Compound & Symmetry & Method & Remark & Result \\
\hline
Li2MnBr5 & Cm & r2SCAN & - & total magnetic moment 0.00 μB/formula unit \\
YbPuGe2O7 & No. 5 & r2SCAN & - & magnetic moment per formula unit 0.00 μB \\
ScIBr & No. 2 & r²SCAN+rVV10 & - & total magnetic moment 1.00 μB per formula unit \\
In2MoO6 & P42/mnm & r²SCANh & - & total magnetic moment 0.00 μB per formula unit \\
AuInFe4Se8 & F-43m & r2SCAN & another spin order may be lower & magnetic moment 8.07 μB/formula unit \\
MnZn2O3 & Cm & LDA & - & total spin moment 0.00 μB per formula unit \\
FeRh6B3 & No. 8 & r2SCAN & - & total magnetic moment 4.89 μB/formula unit \\
Ag3(AsO4)2 & P-1 & r2SCAN & - & magnetic moment 1.00 μB per formula unit \\
NaAuO2 & C2/m & r2SCAN & - & total spin moment per formula unit 0.00 μB \\
Pb21RhV6O28(PO4)7 & No. 146 & r²SCAN+rVV10 & - & total spin moment per formula unit 0.00 μB \\
MnFeIr2O6 & No. 12 & r2SCAN & - & total magnetic moment per formula unit 0.36 μB \\
C15 GdRh2 & - & r2SCAN & - & magnetic moment per formula unit 7.03 μB \\
Tl2MnCl6 & No. 225 & vdW-DF-cx & other calculations of this phase find no net moment & net magnetic moment per formula unit 3.00 μB \\
NbW3 & No. 225 & r2SCAN & - & magnetic moment 0.00 μB/formula unit \\
NiGeS3 & No. 162 & r²SCAN+rVV10 & another spin order may be lower & total magnetic moment 1.0 μB/formula unit \\
NaCoSi2O6 & No. 15 & r2SCAN & - & net moment 0.00 μB per formula unit \\
SrZr2F11 & No. 72 & r2SCAN & - & total spin moment per formula unit 1.00 μB \\
HoGaBr6 & No. 15 & r²SCAN+rVV10 & 4f moments left out & net moment 0.00 μB per formula unit \\
In4Se3S2 & No. 156 & r²SCAN+rVV10 & - & magnetic moment 0.00 μB per formula unit \\
L21 Zr2TiAl & - & r²SCAN+D3(BJ)-ATM & - & net moment per formula unit 2.47 μB \\
YbBrCl & Pnma & r²SCAN+rVV10 & - & magnetic moment per formula unit 0.00 μB \\
Li2PbO3 & No. 15 & r²SCAN+rVV10 & - & magnetic moment 0.00 μB/formula unit \\
Co3Fe & No. 221 & PBEsol & - & total magnetic moment per formula unit 7.28 μB \\
MnGa2 & P4/mmm & r²SCAN+rVV10 & - & net moment 0.00 μB per formula unit \\
Mn3Ni4Ga & No. 123 & r2SCAN & - & net magnetic moment 14.29 μB/formula unit \\
FeCoIn & No. 156 & TASK & another spin order may be lower & net magnetic moment per formula unit 4.17 μB \\
MnTe & No. 36 & r2SCAN & - & net moment per formula unit 0.00 μB \\
Co5CuSn2 & Pmm2 & PBEsol & another spin order may be lower & net moment per formula unit 4.96 μB \\
MgRhSn & No. 216 & r2SCAN & - & net moment 0.00 μB per formula unit \\
VOCl & Pmmn & r²SCAN+rVV10 & - & magnetic moment 0.00 μB per formula unit \\
Mn6Co4Al5 & No. 139 & r2SCAN & the magnetic order is undecided & net moment 0.00 μB per formula unit \\
MnNi3 & No. 166 & r2SCAN & - & magnetic moment 5.5 μB/formula unit \\